| Compound | Symmetry | System | Method | Change in total magnetic moment [Bohr magnetons] |
|---|---|---|---|---|
| HgMg₂S₃ | Fdd2, no. 43 | neutral vacancy on the Mg sublattice (V(Mg)), site 8a at 0 0 0, Mg-rich | r2SCAN | 0.0 |